Simulation summary

MACE-MPA-0 (machine-learned potential) run on Cu₂AgCo₉ (P1̄), P1̄-ordered, unlike-pair fraction 67% finished: Hill shear modulus = 74.99 GPa, Young's modulus E in the Hill approximation = 196.3 GPa, maximum phonon frequency at Γ (simulation cell) = 244.6 cm⁻¹, energy difference ΔE with respect to the C2/m ordered configuration = 2.480 meV atom⁻¹, Hill-averaged Poisson ratio = 0.309, longitudinal wave velocity of the polycrystalline aggregate = 5.476 km s⁻¹
SevenNet-0 (machine-learned potential) run on BaO6Br2 (C2/c) (remark: doubtful: it relaxed to a cell whose proportions differ from the given one's by over 8%) finished: Hill shear modulus = 11.19 GPa, Young's modulus E in the Hill approximation = 29.20 GPa, Hill-averaged Poisson ratio = 0.304, longitudinal wave velocity of the polycrystalline aggregate = 3.291 km s⁻¹, transverse sound velocity vt of the polycrystalline aggregate = 1.745 km s⁻¹, Debye temperature from elastic constants = 214.9 K
MACE-MPA-0 (machine-learned potential) run on NiIr₂Ba (R3̄m) finished: Hill shear modulus = 32.57 GPa, Young's modulus E in the Hill approximation = 87.22 GPa, C11 = 224.5 GPa, C12 = 91.87 GPa, C13 = 23.62 GPa, C33 = 135.3 GPa
PET-MAD-S 1.6 (machine-learned potential) run on Sr2PdCuN (P4/mmm) finished: Hill shear modulus = 38.27 GPa, Young's modulus E in the Hill approximation = 96.66 GPa, C11 = 123.3 GPa, C12 = 32.17 GPa, C13 = 29.03 GPa, C33 = 195.2 GPa
PET-MAD-S 1.6 (machine-learned potential) run on LuAlWO6 (P312) finished: Hill shear modulus = 86.79 GPa, Young's modulus E in the Hill approximation = 222.3 GPa, C11 = 333.1 GPa, C12 = 133.0 GPa, C13 = 107.0 GPa, C33 = 210.6 GPa
SevenNet-l3i5 (machine-learned potential) run on InSbTe₄ (C2/m) finished: Hill shear modulus = 7.40 GPa, Young's modulus E in the Hill approximation = 20.81 GPa, Hill-averaged Poisson ratio = 0.406, longitudinal wave velocity of the polycrystalline aggregate = 2.682 km s⁻¹, transverse sound velocity vt of the polycrystalline aggregate = 1.068 km s⁻¹, Debye temperature from elastic constants = 113.6 K
MACE-MPA-0 (machine-learned potential) run on Mn₃HgSTe₃ (Amm2) (remark: not the ground state) finished: Hill shear modulus = 11.43 GPa, Young's modulus E in the Hill approximation = 31.19 GPa, Hill-averaged Poisson ratio = 0.364, longitudinal wave velocity of the polycrystalline aggregate = 3.218 km s⁻¹, transverse sound velocity vt of the polycrystalline aggregate = 1.487 km s⁻¹, Debye temperature from elastic constants = 158.2 K
DFT-PBEsol run on In₃Fe (P4₂/mnm) finished: Hill shear modulus = 50.54 GPa, Young's modulus E in the Hill approximation = 127.3 GPa, C11 = 151.8 GPa, C12 = 59.13 GPa, C13 = 64.92 GPa